Compound, Space group, Functional, Result
C2 Hf4 Pb1 Se1, "P-6m2, No. 187", PET-OMat-S (machine-learned potential), cell volume V (8 atoms) 137.0 Å³
C1 Si3, "R3m, No. 160", DFT (PBEsol), "cell volume V (hexagonal axes, 12 atoms) 171.4 Å³"
Co1 Si3 Th2, "Imm2, No. 44", r2SCAN+rVV10, cell volume V 234.8 Å³; number of formula units Z 2
Au3 In2 Pd4, "C2/m, No. 12", DFT (PBEsol), cell volume V (18 atoms) 295.5 Å³
Ag2S, Cmcm, r2SCAN+rVV10, cell volume V 232.3 Å³; number of atoms in the cell 12
MgZnO2, P3m1, PET-OMAD-S+D3(BJ) (machine-learned potential), cell volume V (4 atoms) 46.47 Å³
L12 PtNi3, -, DFT (PBEsol), cell volume V 46.68 Å³; number of atoms in the cell 4
Cr2RhO6, Cmmm, SCAN, cell volume V 350.3 Å³; number of atoms in the cell 36